Simulation summary

compound, symmetry, case, functional, remark, highest Γ-point phonon frequency [1/cm]
hexagonal InNi3, -, -2.4% uniaxial strain along [1-100], DFT-PBEsol, without LO-TO splitting, 275
AlCl2InO2, Pmm2, -, optB88-vdW, without LO-TO splitting, 713
Al2Ga3N4P, Cm, -2% biaxial strain in the (010) plane, DFT (r2SCAN), without LO-TO splitting, 731
F2KLi, R-3m, -, DFT-PBEsol, without LO-TO splitting, 853
Ag2Ta, Cmcm, -, EAM (force field), without LO-TO splitting, 175
lead diselenide, Pnnm, -, DFT-PBEsol, without LO-TO splitting, 264
InGaB2N4, P3m1, -, DFT-PBEsol, without LO-TO splitting, 1144
V6CrRu, P4/mmm, -, SevenNet-0 (machine-learned potential), without LO-TO splitting, 235
TiRhPtAu, Pmmm, -, PET-OMAD-S (machine-learned potential), without LO-TO splitting, 205
SbVZr, I4/mmm, -, hybrid DFT (HSE06), without LO-TO splitting, 295
Br6Li2RbSb, R-3, +1.6% biaxial strain in the (0001) plane, PET-MAD-S 1.6 (machine-learned potential), without LO-TO splitting, 241
Sn2SrTe3, Immm, -, r2SCAN+rVV10, has imaginary modes; without LO-TO splitting, 160
LaPPt5, P4/mmm, -, DFT-PBEsol, without LO-TO splitting, 322
Au2CaSiTe4, I-42m, -, PET-OMat-S (machine-learned potential), without LO-TO splitting, 327
CdO5Zn4, R3m, +3% biaxial strain in the (0001) plane, DFT-PBEsol, without LO-TO splitting, 540
ZrCu5Ga, P4/mmm, -, DFT-PBEsol, without LO-TO splitting, 247
BaSb2S4, P21/c, -, r2SCAN+rVV10, without LO-TO splitting, 348
AlHgITe, P3m1, -, SevenNet-0 (machine-learned potential), doubtful: it relaxed to a cell whose proportions differ from the given one's by over 8%; without LO-TO splitting, 405
In2TiZn, P4/mmm, on the lattice of ScZnIn2, PET-OMAD-S (machine-learned potential), without LO-TO splitting, 195
Bi2GeIn2, C2/m, -, PET-OMat-S (machine-learned potential), without LO-TO splitting, 110
CuPd2Pt, P4/mmm, on the lattice of Pd2PtAu, DFT (r2SCAN), without LO-TO splitting, 168
SSeSrZn, R3m, -, DFT-PBEsol, without LO-TO splitting, 234
Nb3Rh, Pm-3n, +0.5% uniaxial strain along [110], hybrid DFT (HSE06), without LO-TO splitting, 327
BaLa2O6Sn, R3, -1.5% uniaxial strain along [0001], DFT (r2SCAN), without LO-TO splitting, 571
CuInPdTa, F-43m, -, PET-OMat-S (machine-learned potential), without LO-TO splitting, 163
WMoCo2, Cmmm, -, DFT-PBEsol, without LO-TO splitting, 262
Cr5Ge3, I4/mcm, -, DFT (r2SCAN), without LO-TO splitting, 273
Hg5SSe4, I-4m2, -, PET-MAD-S 1.6 (machine-learned potential), without LO-TO splitting, 217
IrRbS2, R3m, -, DFT-PBEsol, without LO-TO splitting, 344
CoMoTi3V3, R-3, -, DFT-PBEsol, without LO-TO splitting, 335
Zr2Se3S3, Pm, -, r2SCAN+rVV10, without LO-TO splitting, 528
Hf2Mo, Cmcm, +2% uniaxial strain along [010], MACE-MPA-0 (machine-learned potential), without LO-TO splitting, 147